zinc-blende CoO (F-43m) was studied in r²SCAN, where its antiferromagnetic transition temperature equals 55 K, its magnetic transition temperature from mean-field theory (MFT) equals 159 K and its Weiss constant θ equals -568 K. When CoO (Fm-3m) is measured, the Curie-Weiss temperature is -330 K (fcc magnetic ion lattice). When CoO (cubic, Fm-3m) is measured, the Néel temperature is 291 K.

GdI3 (gadolinium iodide) (C2/m) was studied in r²SCAN+rVV10, where its antiferromagnetic transition temperature equals 1.8 K, its magnetic transition temperature from mean-field theory (MFT) equals 3.7 K, its Weiss constant θ equals -4.3 K, its total magnon bandwidth W_mag equals 0.28 meV, its maximum spin wave speed c_max equals 0.13 km/s and its magnon velocity (minimum) equals 0.04 km/s.

Cr2AuHS4 (P-6m2) was studied in r²SCAN, where its antiferromagnetic transition temperature equals 107 K, its magnetic transition temperature from mean-field theory (MFT) equals 179 K, its Weiss constant θ equals 81 K, its total magnon bandwidth W_mag equals 47 meV, its maximum spin wave speed c_max equals 7.5 km/s and its magnon velocity (minimum) equals 2.3 km/s.

Within r²SCAN+U, VAlAsO6 (P4_2nm) is found to have an antiferromagnetic transition temperature of 22 K, a magnetic transition temperature from mean-field theory (MFT) of 30 K, a Weiss constant θ of -31 K, a total magnon bandwidth W_mag of 17 meV, a maximum spin wave speed c_max of 10 km/s and a magnon velocity (minimum) of 5.2 km/s.

Within r²SCAN, BaCu2CrS4 (I222) is found to have an antiferromagnetic transition temperature of 5.5 K, a magnetic transition temperature from mean-field theory (MFT) of 9.8 K, a Weiss constant θ of -2.3 K, a total magnon bandwidth W_mag of 3.0 meV, a maximum spin wave speed c_max of 1.6 km/s and a magnon velocity (minimum) of 0.73 km/s.

Within r²SCAN+U, CrBaF5 (P2_12_12_1) is found to have an antiferromagnetic transition temperature of 1.5 K, a magnetic transition temperature from mean-field theory (MFT) of 4.0 K, a Weiss constant θ of -4.0 K, a total magnon bandwidth W_mag of 0.73 meV, a maximum spin wave speed c_max of 0.25 km/s and a magnon velocity (minimum) of 0.05 km/s. As measured, it has a Néel temperature of 3.4 K (orthorhombic).

RbRuCl6 (R-3m) was studied in r²SCAN+rVV10, where its antiferromagnetic transition temperature equals 69 K, its magnetic transition temperature from mean-field theory (MFT) equals 96 K, its Weiss constant θ equals -101 K, its total magnon bandwidth W_mag equals 18 meV and its maximum spin wave speed c_max equals 9.1 km/s.

CrCa2AsO6 (P2_1/m) was studied in r²SCAN+U, where its antiferromagnetic transition temperature equals 75 K, its magnetic transition temperature from mean-field theory (MFT) equals 185 K, its Weiss constant θ equals -144 K, its total magnon bandwidth W_mag equals 36 meV, its maximum spin wave speed c_max equals 17 km/s and its magnon velocity (minimum) equals 5.3 km/s.